{"formula": "NaBaYF6", "sg": "P-6", "xc": "DFT-r2SCAN", "unit cell volume (Z = 1) [Å³]": 127.3, "volume per atom [Å³]": 14.14}
{"formula": "BaCuP", "sg": "P63/mmc", "xc": "DFT-r2SCAN", "conventional cell volume (6 atoms) [Å³]": 139.9, "volume per atom [Å³]": 23.31}
{"formula": "LiHf2ZrRu2Ir3Al2Si", "sg": "P3m1", "xc": "DFT-r2SCAN", "volume of the unit cell (12 atoms) [Å³]": 181.7}
{"formula": "Tl₂NbBr₄F₂", "sg": "No. 139", "xc": "r2SCAN+rVV10", "conventional cell volume [Å³]": 481.9, "number of formula units Z": 2, "volume per atom [Å³]": 26.77}